rhombohedral Ga1 In4 P4 Sb1 (R3m) was studied in GFN1-xTB (tight binding), where its volume of the conventional unit cell (hexagonal axes) equals 805.2 Å³ and its number of atoms in the cell equals 30.